Computed values

crystal, symmetry, method, remark, result
Mo3Cr2MnB4, Pm, DFT (r2SCAN), -, cell volume 102.3 Å³; number of atoms in the cell 10
Ba3Cu2Ge2O3, I4/mmm, r2SCAN+rVV10, -, unit cell volume (Z = 2) 377.2 Å³
BaYF5, C2/c, DFT (r2SCAN), -, unit-cell volume 418.9 Å³; number of formula units Z 4
L12 LuAl₃, -, DFT (r2SCAN), -, cell volume V (Z = 1) 71.96 Å³
HfNi₆Sb, No. 123, TM, -, unit cell volume (Z = 1) 99.24 Å³
Heusler Rh2MnSn, Fm-3m, DFT (PBE), -, conventional cell volume 248.0 Å³; number of atoms in the cell 16
Cu2CdSnTe4, I-42m, DFT (PBEsol), -, unit cell volume 472.0 Å³; number of atoms in the cell 16
calcium fluosilicate (CaSiF₆), No. 225, DFT (PBE), -, unit-cell volume 504.0 Å³; number of formula units Z 4
Ti₃MoSi₂Ge₂, No. 25, DFT-LDA, -, volume of the conventional unit cell (8 atoms) 117.6 Å³
CaFe₂Si₂, No. 139, hybrid DFT (HSE06), doubtful, unit cell volume (Z = 2) 155.8 Å³; volume per atom 15.58 Å³
TaWMo₂, No. 10, SevenNet-l3i5 (machine-learned potential), -, unit cell volume 65.82 Å³; number of atoms in the cell 4
CsIn₃Al₂Te₈, No. 12, r2SCAN+rVV10, -, volume of the conventional unit cell 952.3 Å³; number of atoms in the cell 28
Ti₃Mn₂Pd, No. 123, DFT (r2SCAN), -, unit cell volume 82.91 Å³; number of formula units Z 1; volume per atom 13.82 Å³
Pd₅GaSn₂, No. 140, DFT (r2SCAN), -, volume of the conventional unit cell 530.2 Å³; number of atoms in the cell 32
Mg2TeSe, P-4m2, PBE+D3(BJ), -, volume of the unit cell 116.7 Å³; number of atoms in the cell 4
Ge4Te3Se, P63mc, r2SCAN+rVV10, -, unit cell volume (32 atoms) 873.0 Å³
MoAl2, Pmmn, optPBE-vdW, -, volume of the unit cell (6 atoms) 94.46 Å³
SrMg30B42, P-62m, DFT (r2SCAN), -, unit cell volume (Z = 1) 878.2 Å³
Zr2RuSi2, C2/m, DFT (r2SCAN), -, conventional cell volume (20 atoms) 339.0 Å³
HgZnSSe, No. 186, BEEF-vdW, -, cell volume V 206.8 Å³; number of formula units Z 2
CaSnGeP₂, No. 160, rev-vdW-DF2, -, "unit-cell volume (hexagonal axes, Z = 3) 340.1 Å³; volume per atom 22.68 Å³"
SnPbCd₈Se₂Te₈, No. 65, DFT (r2SCAN), -, cell volume V (Z = 2) 1124 Å³
InGaO, No. 14, DFT (r2SCAN), -, volume of the conventional unit cell 920.2 Å³; number of atoms in the cell 48; volume per atom 19.17 Å³
Nb₄N₃, No. 166, DFT (PBEsol), -, "cell volume V (hexagonal axes, Z = 3) 246.6 Å³; volume per atom 11.74 Å³"